Calculated properties

Q: What does r2SCAN meta-GGA give for MgRuS2 (P-3m1)?
A: The volume of the unit cell is 64.36 Å³, the number of atoms in the cell is 4 and the volume per atom is 16.09 Å³.

Task: estimate the r2SCAN meta-GGA result for LuGaB2O6 (R-3).
Answer: volume of the unit cell (hexagonal axes) 297.4 Å³ and number of atoms in the cell 30

Task: estimate the r2SCAN meta-GGA result for KNa2AuSe2 (Pnnm).
Answer: volume of the unit cell 322.2 Å³ and number of formula units Z 2

Task: estimate the r2SCAN meta-GGA result for SrSc2ZrO6 (P4/mmm).
Answer: volume of the unit cell 125.9 Å³ and number of atoms in the cell 10